Within r²SCAN+U, triclinic BaPbLaFeO$_{6}$ (space group P$\bar{1}$) is found to have a volumetric mass density of 7.57 g/cm3 and a formation energy with respect to competing phases of 50 meV atom⁻¹.